Calculated properties

| formula | symmetry | functional | result |
|---|---|---|---|
| Mo2RhC | P63/mmc | MACE-MPA-0 (machine-learned potential) | cell volume 102.4 Å³; number of formula units Z 2 |
| NaScSeS | R3m | r²SCAN | cell volume (hexagonal axes) 258.0 Å³; number of formula units Z 3 |
| LiTaO3 | Cmcm | SevenNet-0 (machine-learned potential) | cell volume 292.1 Å³; number of formula units Z 4 |
| Sc5MoTcC7 | Amm2 | r²SCAN | cell volume (28 atoms) 349.7 Å³ |